tetragonal Sc5Ni4Al (space group #123) by r²SCAN => mean Bader basin volume (Sc) 11.2 Å³, mean Bader basin volume (Ni) 20.7 Å³, mean Bader basin volume (Al) 24.9 Å³
a-HfO2 with a crystalline Cr3Mo metal gate, with 2 interfacial O atoms per nm² by r²SCAN with HSE06 band edges (remark: a learned potential made the glass; doubtful) => hole barrier 3.846 eV
tetragonal MgScRh (space group #107) by r²SCAN => density 5.168 g/cm³, mean distance to the nearest neighbour 2.712 Å, lattice constant a 3.211 Å, lattice constant c 10.73 Å, mean distance from the Rh site to its 8 nearest neighbours 2.724 Å
tetragonal ZrNi2P2 (space group #139), +1% biaxial strain in (100), no Poisson relaxation by GGA-PBEsol => lowest optical phonon at the zone centre (negative if imaginary) 148.9 cm⁻¹
Mn3Ir (space group P63/mmc), (0001) surface, ending in Mn3Ir over Mn3Ir by r²SCAN => work function 4.56 eV
orthorhombic MgSn2O3 (space group #62), Sn-site In, Wyckoff site 4c, atomic coordinates 0.27, 0.25, 0.5 by HSE06 (remark: further charges may be stable) => transition level above valence band (0/-1) 0.37 eV, transition level below conduction band (0/-1) 1.25 eV
triclinic CaCr2F12 (space group #2) by r²SCAN+U+rVV10 => bulk modulus 19 GPa
monoclinic La3Al2TiO9 (space group #12) by r²SCAN+U => volume 11.4 Å³ per atom
MgCoF6 (space group P-31c) by r²SCAN+U => distance to the next valence band of its spin 0.00 eV
triclinic Cu2RuWO6 (space group #1) by r²SCAN => formation energy -1.36 eV per atom
orthorhombic LaPdSn2 (space group #63), (1 0 0) face, 6.7 Å thick film by HSE06 (remark: doubtful: it includes the strain energy of another functional's geometry) => surface energy 1.02 J/m²
rhombohedral MgAl2TiO6 (space group #146), -2.4% uniaxial strain parallel to [0001] by PBEsol+DMFT => largest lasting moment of a d shell in the paramagnet 0.000 μB, largest instantaneous moment of a d shell 1.157 μB
tetragonal Hf3GeO8 (space group #121), Li interstitial defect by the study of a defect (r²SCAN, against HSE06's band edges) => defect's formation energy in mid-gap, under the growth that favours it 1.60 eV, mid-gap cost of interstitial Li from its element -0.61 eV
BaCdSbF (space group P4/nmm) by r²SCAN+rVV10 => shear modulus 23.6 GPa, Young's modulus 60.4 GPa, Poisson ratio 0.28, density 6.36 g/cm³, hydrostatic bulk modulus 44.0 GPa, universal anisotropy index 0.79
ordered crystalline IGZO, neutral O-site vacancy (on the site with bonds of Ga 1.87, Zn 1.98, Zn 1.98, Ga 2.15 Å), neutral by r²SCAN (remark: this method missed its lab check) => formation energy (against half a free O2 molecule) 4.24 eV
zincblende copper(I) bromide by HSE06+D3 => computed band gap 2.22 eV [lab value: band gap = 3.07 eV (zincblende, 4 K, two-photon absorption)]
SrEu2Ti2O7 (space group I4/mmm) by HSE06 => computed band gap 0.59 eV
orthorhombic BaMg2O3 (space group #71), +1.6% biaxial strain in (100), no Poisson relaxation by GGA-PBEsol => computed band gap 3.12 eV
zircon-type tantalum borate, temperature: 300 by Boltzmann equation in r²SCAN => mean lattice thermal conductivity at 300 K by the Boltzmann equation in r2SCAN 46.14 W/(m K), lattice thermal conductivity in its worst direction at 300 K by the Boltzmann equation in r2SCAN 43.19 W/(m K), ratio of the best direction's lattice thermal conductivity to the worst's at 300 K by the Boltzmann equation in r2SCAN 1.20, mean width of the phonons, as a share of their frequency, at 300 K by the Boltzmann equation in r2SCAN 0.65 %, share of the lattice thermal conductivity that is tunnelling between modes at 300 K by the Boltzmann equation in r2SCAN 0.98 %
monoclinic CrVTe4 (space group #12) by r²SCAN+rVV10 => bulk modulus 39 GPa
trigonal Sc3InO6 (space group #164) by SevenNet-l3i5 (machine-learned potential) => bulk modulus 149 GPa
Na3BSe3 (space group P21/c) by HSE06 => formation energy -0.88 eV per atom
HgGaAlTe4 (space group I-4) by rMS-RPBEl => formation energy -0.36 eV per atom
CaCl2-type CaBr2 (space group Pnnm) by r²SCAN+rVV10 => vibrational free energy (50 K) 21 meV/atom, vibrational free energy (100 K) 13 meV/atom, vibrational free energy (200 K) -15 meV/atom, vibrational free energy (298 K) -55 meV/atom, vibrational free energy (600 K) -221 meV/atom, vibrational free energy (1000 K) -502 meV/atom